Computed values

With HSE06 + SOC, we obtain for the barium magnesium phosphide Ba2Mg2P3 (C2/m, No. 12) a σ/τ in the direction of maximum conductivity at zero doping and T = 600 K of 0.0021 ×10¹⁸ per Ω m s, a σ/τ in the direction of maximum conductivity at zero doping and T = 900 K of 0.071 ×10¹⁸ per Ω m s, a σ/τ (no doping, second principal direction, T = 600 K) of 0.00047 ×10¹⁸ per Ω m s, a σ/τ (no doping, second principal direction, T = 900 K) of 0.014 ×10¹⁸ per Ω m s, a smallest eigenvalue of the σ/τ tensor at zero doping and 600 K of 0.00019 ×10¹⁸ per Ω m s and a smallest eigenvalue of the σ/τ tensor at zero doping and 900 K of 0.0055 ×10¹⁸ per Ω m s.

Calculations on a pair made of Al at the Zr position and H at an interstitial site (Al_Zr–H_i) in ordered Hf0.5Zr0.5O2 (Pc, No. 7) (ordered alloy) with HSE06 yield an E_b (energy released on pairing) for Fermi energy at mid-gap of 0.81 eV, an E_b (energy released on pairing) for Fermi energy at the conduction band edge of -0.01 eV and an E_b (energy released on pairing) for neutral defects of 5.05 eV.

Calculations on FeNiIrZn (I-4m2) with r2SCAN yield an EFG V_zz (Fe) of -0.96 ×10²¹ V/m², a quadrupole asymmetry parameter for iron of 0.00, an EFG V_zz (Zn) of -0.33 ×10²¹ V/m², a quadrupole asymmetry parameter for zinc of 0.00, a magnitude of C_Q(Zn) of 0.985 MHz and a highest Zn NQR frequency of 0.295 MHz.

Calculations on Y3HfPt4PbBi3 (P-43m) with r2SCAN yield a net magnetization of 0.0 μB per atom.

Calculations on the barium strontium molybdenum oxide BaSrMo2O6 (I4/mmm, No. 139) with r2SCAN+U yield a net magnetization of 0.0 μB per atom.

With r2SCAN+rVV10, we obtain for melt-quenched amorphous La0.54Al0.23Sr0.16Si0.07O1.46 (remark: a learned potential made the glass) a density of 5.229 g/cc, a modulus of elasticity of 78.733 GPa, an average cation coordination number of 5.931, a mean bond distance of 2.346 Å and a formation energy E_f of -3.487 eV/atom.

Calculations on a (130)-oriented surface of praseodymium iron oxide PrFeO4 (Cmc2_1, No. 36) with r2SCAN yield a γ_surf of 0.8 J m⁻².

With HSE06, we obtain for a (001)-oriented surface of strontium holmium sulfide SrHo2S4 (Pnma, No. 62) (top layer S, then S and Sr, from the bulk band edges) (remark: 4f levels left out) a CBM depth below vacuum of 3.7 eV.

Calculations on intermetallic BaRhPdBi2 (P2_1/m, No. 11) with HSE06 yield a calculated band gap of 0.0 eV.

Calculations on ordered NbW1.5Mo0.5 (Cmmm, No. 65) with r2SCAN yield an unscreened plasma frequency of 7.14 eV, an rms band velocity at the Fermi level of 8.58 ×10⁵ m/s, a resistivity–mean free path product (ρλ) of 8.80 ×10⁻¹⁶ Ω m², a lowest plasma frequency ω_p of 6.78 eV, a maximum Drude plasma frequency of 7.51 eV and a ρλ product along the best axis of 8.07 ×10⁻¹⁶ Ω m².

Calculations on intermetallic W6PtAl (Pm-3, No. 200) with PBEsol yield a ν_H of 0.286, a polycrystalline longitudinal sound velocity of 5.259 km s⁻¹, an isotropic aggregate V_S of 2.881 km s⁻¹ and an elastic Debye temperature θ_D of 384.8 K.

With r2SCAN and HSE06, we obtain for Cu3O2F2 (P2_1/c, No. 14) a highest LO frequency of the IR-active modes of 671 cm⁻¹.

With PBEsol, we obtain for Ge at the In position (Ge_In) in indium aluminum arsenide InAl2As3 (Cc, No. 9) (site fraction 1/8) a calculated widest DOS gap near the Fermi level E_F of 0.796 eV and a calculated E_gap (HOMO-LUMO) of 0.000 eV.

With r2SCAN+rVV10 shifted to the HSE06 gap, we obtain for In(NH3)2F3 (C2/m, No. 12) a threshold energy for direct absorption of 1 per micrometer of 6.82 eV, a calculated absorption onset energy minus bandgap of 0.63 eV, a threshold energy for direct absorption of 10 per micrometer of 7.68 eV, an absorption coefficient at 589 nm from direct transitions of 0.00 per μm and an ideal solar cell efficiency for a 0.5 μm thick absorber with direct absorption only of 0.0 %.

With r2SCAN, we obtain for ZrPtNi3Pd (Cm) (Cm order with 42% unlike pairs) a calculated band gap of 0.0 eV.

With M08-SO, we obtain for Cr at the Sn position (Cr_Sn) in ZnSnSb2 (zinc tin antimonide) (I-42d, No. 122) (site fraction 1/8) a M_tot per cell of 2 μ_B and a maximum local spin moment of 3.950 μ_B.